- Cs3MgH5 (space group I4/mcm): r2SCAN rms displacement along one axis (H, 0 K) 18.3 pm, rms displacement along one axis (H, 300 K) 24.4 pm, rms displacement along one axis (Mg, 0 K) 7.1 pm, rms displacement along one axis (Mg, 300 K) 15.3 pm, rms displacement along one axis (Cs, 0 K) 5.4 pm, rms displacement along one axis (Cs, 300 K) 17.9 pm
- GeS2 (space group I-42d): r2SCAN rms displacement along one axis (S, 0 K) 5.7 pm, rms displacement along one axis (S, 300 K) 12.3 pm, rms displacement along one axis (Ge, 0 K) 4.3 pm, rms displacement along one axis (Ge, 300 K) 10.5 pm
- Zn2SnO4 (space group P4122): r2SCAN rms displacement along one axis (O, 0 K) 5.3 pm, rms displacement along one axis (O, 300 K) 7.4 pm, rms displacement along one axis (Zn, 0 K) 4.1 pm, rms displacement along one axis (Zn, 300 K) 7.7 pm, rms displacement along one axis (Sn, 0 K) 3.1 pm, rms displacement along one axis (Sn, 300 K) 6.2 pm